Simulation summary

Calculations on HgCr2S4 (Fd-3m) with optB88-vdW yield a cell volume V of 1102 Å³ and a number of formula units Z of 8.
Calculations on Ti2ZnSn (P4/mmm) with HSEsol yield a cell volume V of 66.24 Å³ and a number of atoms in the cell of 4.